crystal, symmetry, functional, result
RbF, P63/mmc, SevenNet-0 (machine-learned potential), volume of the unit cell 111.4 Å³; number of formula units Z 2
CaZnGe, F-43m, DFT-HSE06, volume of the unit cell 264.4 Å³; number of atoms in the cell 12
BaPbZr2O6, P4/mmm, MACE-MPA-0+D3(BJ) (machine-learned potential), volume of the unit cell 149.3 Å³; number of atoms in the cell 10
B2 TmCd, -, PBE+D3, volume of the unit cell 48.48 Å³; number of formula units Z 1
Sc5GeS4, I4/m, DFT-r2SCAN, volume of the unit cell 367.4 Å³; number of formula units Z 2
AgPtCu10, I4/mmm, r2SCAN+SOC, volume of the unit cell (24 atoms) 294.8 Å³; volume per atom 12.28 Å³
Al3As2Sb, Imm2, SevenNet-l3i5 (machine-learned potential), volume of the unit cell (Z = 2) 312.9 Å³; volume per atom 26.08 Å³
zincblende BP, -, WC, volume of the unit cell 92.61 Å³; number of formula units Z 4
chalcopyrite AgInTe2, -, DFT-r2SCAN, volume of the unit cell (Z = 4) 544.8 Å³; volume per atom 34.05 Å³
layered LiCoO2, R-3m, DFT-PBEsol, "volume of the unit cell (hexagonal axes, 12 atoms) 94.69 Å³; volume per atom 7.891 Å³"
D022 VNi3, -, r2SCAN+rVV10, volume of the unit cell (Z = 2) 86.07 Å³
SrCaPd, Pnma, DFT-r2SCAN, volume of the unit cell (Z = 4) 365.6 Å³; volume per atom 30.47 Å³
Mg2SiS4, I-42m, r2SCANh, volume of the unit cell 328.0 Å³; number of formula units Z 2
SrZnSi2N4, I-4, PET-OMAD-S+D3(BJ) (machine-learned potential), volume of the unit cell (Z = 2) 182.5 Å³
TaMoS3Se, P3m1, rev-vdW-DF2, volume of the unit cell (Z = 1) 115.5 Å³
Hf3TiO2, C2/m, SevenNet-0 (machine-learned potential), volume of the unit cell 356.5 Å³; number of formula units Z 4; volume per atom 14.85 Å³